DFT results

| compound | space group | functional | result |
|---|---|---|---|
| In2BAs3 | Cm, #8 | GGA-PBEsol | unit-cell volume 269.3 Å³; number of formula units Z 2 |
| AgCuSb | F-43m, #216 | GGA-PBEsol | unit cell volume 227.5 Å³; number of formula units Z 4 |